Calculated properties

AlIn3AsSb3 in Cm, #8 by r2SCAN → calculated VBM–CBM gap 0.41 eV